First-principles data

* MoFeLi₃O₅ [P1̄]: r2SCAN+U ρ_calc 4.53 g/cm³, energy relative to the most stable decomposition products 18 meV/atom
* ZnLaPO [R3̄m]: DD-RSH-CAM with spin-orbit coupling calculated DD-RSH-CAM direct–fundamental gap difference E_g,dir − E_g 0.02 eV
* Li2TiBr6 [P-31m]: r2SCAN+rVV10 ΔH_f -1.46 eV per atom
* NiTlCl₃ [Pm3̄m]: r2SCAN+rVV10 maximum magnetic moment on an individual atom 1.51 μB, μ_0M 0.00 T, ferromagnetic stabilization energy relative to the lowest competing magnetic order -234 meV per magnetic atom
* FeLaSr₅O₈ [I4mm]: r2SCAN+U ΔH_f -2.96 eV per atom
* hcp lutetium: DFT (LDA) lowest Γ-point phonon frequency excluding acoustic modes (imaginary reported as negative) 72.23 cm^-1
* ScY₃CaSi₃ [P6̄c2]: DFT-r2SCAN ρ_calc 3.79 g/cm³, atomisation energy per atom 4.80 eV per atom, D(E_F) 0.174 per eV per atom
* wurtzite GaN [P63mc], temperature: 300, carriers: holes, doping: 18: DFT-r2SCAN longitudinal elastic stiffness given to AMSET 349 GPa